According to r2SCAN+D3(BJ), MgBiF₆ [C2/m, no. 12] has an atomic volume of 13.4 Å3/atom.
At the HSE06 level, Li3AlGeO5 [Pna21] shows a theoretical E_gap of 6.05 eV.
At the r2SCAN level, BaGa₂O₄ [Cmc2₁, no. 36] shows an elastic stiffness C11 of 112 GPa, an elastic stiffness C12 of 50.9 GPa, an elastic stiffness C13 of 36.9 GPa, an elastic stiffness C22 of 161 GPa, an elastic stiffness C23 of 77.1 GPa and an elastic stiffness C33 of 140 GPa.
According to r2SCAN, K₂Sn₂PSb [P3m1, no. 156] has a lowest ω_opt(Γ) (< 0 if imaginary) of 37.67 cm⁻¹.
According to r2SCAN + spin-orbit coupling, holes in CaAl4O7 [C2/c] has a thermoelectric power at 900 K and a carrier density of 1e+18 cm⁻³ of 734 μV K⁻¹, a thermoelectric power at 900 K and a carrier density of 1e+19 cm⁻³ of 535 μV K⁻¹, a thermoelectric power at 900 K and a carrier density of 1e+20 cm⁻³ of 336 μV K⁻¹ and a thermoelectric power at 900 K and a carrier density of 1e+21 cm⁻³ of 127 μV K⁻¹.
At the r2SCAN+U and HSE06 level, huntite-type CeSc₃(BO₃)₄ shows a maximum thickness-shear electromechanical coupling coefficient k² of 12.4 %, a largest thin-film piezoelectric coefficient e31,f of 1.52 C/m2 and a largest energy harvesting figure of merit e31,f²/ε of 19.3 GPa.
At the r2SCAN+SOC level, CsKH₂S₂ [Pm, no. 6] shows an atomic volume of 27.7 Å3/atom.
According to r2SCAN+rVV10, C₁₀H₈FNO₂S [P-1, no. 2] has a conduction-band effective mass at 9° from [011] of 3.8 m_e, a me* (5° from a*) of 7.5 m_e and a conduction-band effective mass at 11° from [01−1] of 20 m_e.
According to r2SCAN+U, SrCr(PO4)2 [P-1] has an EFG Vzz (Sr) of -4.19 ×10²¹ V/m², a (Vxx − Vyy)/Vzz at the Sr site of 0.80, an absolute value of eQV_zz/h at the strontium nucleus of 30.9 MHz, a highest Sr NQR frequency of 4.87 MHz, an EFG Vzz (Cr) of 6.90 ×10²¹ V/m² and a (Vxx − Vyy)/Vzz at the Cr site of 0.40.
At the LDA level, Ru2NiAl3 [Cmmm] shows an electronic DOS in a window of about ±0.2 eV centered on the Fermi energy of 0.264 states/eV per atom.
At the r2SCAN+U level, CrF3 [Pm-3m] shows an effective mass of electrons of 1.20 m_e.
At the r2SCAN+rVV10 level, Y₆AsTe₅ [C2/m, no. 12] shows a g(EF) of 0.46 per eV per atom.